When YPt2Si2 (I4/mmm) is calculated with r²SCAN, the unit cell volume (Z = 2) is 171.0 Å³. We ran rev-vdW-DF2 on sulfur mononitride (NS) (P2₁/c, no. 14) and found that its unit cell volume is 128.3 Å³ and its number of formula units Z is 4. We ran r²SCAN on CsNaIn2F6 (Pc) and found that its unit cell volume is 342.6 Å³ and its number of atoms in the cell is 20. We ran r²SCAN+U on TiSi₂O₅ (P1, no. 1) and found that its unit cell volume is 991.4 Å³ and its number of formula units Z is 8. We ran LAK on half-Heusler MgLiN and found that its unit cell volume is 121.7 Å³ and its number of formula units Z is 4. When Cu3AuInSb (R3m) is calculated with PET-MAD-S 1.6 (machine-learned potential), the unit cell volume (hexagonal axes) is 305.0 Å³ and the number of atoms in the cell is 18. We ran r²SCAN on BaLa2O2 (P-3m1) and found that its unit cell volume (5 atoms) is 120.6 Å³. When YHfGe (P4/nmm, no. 129) is calculated with GAM, the unit cell volume is 138.3 Å³ and the number of atoms in the cell is 6. We ran OFR2 on Ru₂B (Pnnm, no. 58) and found that its unit cell volume is 69.83 Å³ and its number of formula units Z is 2. When Ni₆GaTe₂ (I4mm, no. 107) is calculated with r²SCAN, the unit cell volume (18 atoms) is 259.0 Å³ and the volume per atom is 14.39 Å³. We ran r²SCAN+U on CuFe₂V₃O₁₂ (P-1, no. 2) and found that its unit cell volume is 465.8 Å³ and its number of formula units Z is 2. We ran LDA on rhenium diboride (ReB₂) (P6₃/mmc, no. 194) and found that its unit cell volume is 103.5 Å³, its number of formula units Z is 4 and its volume per atom is 8.626 Å³. We ran HSE06 on Zr₄Ag₃AuZn₈ (Imm2, no. 44) and found that its unit cell volume (Z = 2) is 554.3 Å³. When YHS (P-6m2) is calculated with r²SCAN, the unit cell volume is 45.54 Å³, the number of atoms in the cell is 3 and the volume per atom is 15.18 Å³. When Mg₂Zn₂SnSiO₈ (Imm2, no. 44) is calculated with PBEsol, the unit cell volume (28 atoms) is 294.9 Å³ and the volume per atom is 10.53 Å³. When FeB-type HfSi (Pnma) is calculated with PBEsol, the unit cell volume is 133.4 Å³ and the number of atoms in the cell is 8. We ran r²SCAN on RuRhAl (Cmcm, no. 63) and found that its unit cell volume is 166.1 Å³ and its number of formula units Z is 4. When Cu₆AuSn (P-6m2, no. 187) is calculated with PBEsol, the unit cell volume is 106.1 Å³, the number of formula units Z is 1 and the volume per atom is 13.26 Å³. We ran r²SCAN on Ca₂Ir₄ZnSi₃ (P-4m2, no. 115) and found that its unit cell volume is 168.8 Å³ and its number of atoms in the cell is 10. We ran r²SCAN on Zr5Fe24 (I-43m) and found that its unit cell volume is 788.2 Å³ and its number of formula units Z is 2. When La₄Se₃SF₄ (Fmm2, no. 42) is calculated with r²SCAN, the unit cell volume (48 atoms) is 1010 Å³. When Ba8AgP5 (P1) is calculated with r²SCAN+rVV10, the unit cell volume (28 atoms) is 937.7 Å³ and the volume per atom is 33.49 Å³. We ran BEEF-vdW on MgCoIr₂B (P4/mmm, no. 123) and found that its unit cell volume is 65.93 Å³ and its number of atoms in the cell is 5. When RbAgSiH₆ (P312, no. 149) is calculated with HSE06, the unit cell volume (Z = 1) is 127.8 Å³. We ran HSE06 on Ba2NiF6 (P-3m1) and found that its unit cell volume (Z = 1) is 130.7 Å³ and its volume per atom is 14.52 Å³. When Li2AuCl (Fm-3m) is calculated with PBEsol, the unit cell volume is 278.7 Å³ and the number of atoms in the cell is 16. We ran BLYP on TlGaCl₃F₃ (P1, no. 1) and found that its unit cell volume (Z = 1) is 173.8 Å³. We ran PBEsol on BaPbZrNbO₆ (F-43m, no. 216) and found that its unit cell volume is 555.9 Å³ and its number of atoms in the cell is 40. We ran GFN1-xTB (tight binding) on GeSi₂ (C2/m, no. 12) and found that its unit cell volume is 273.0 Å³ and its number of formula units Z is 4. We ran PBEsol on KSb₂ (Fd-3m, no. 227) and found that its unit cell volume (Z = 8) is 754.6 Å³ and its volume per atom is 31.44 Å³. We ran MS2 on NaBaSb (F-43m, no. 216) and found that its unit cell volume is 488.6 Å³ and its number of formula units Z is 4. When Zr3Co2Ga4 (C2/m) is calculated with PBEsol, the unit cell volume is 290.2 Å³ and the number of formula units Z is 2.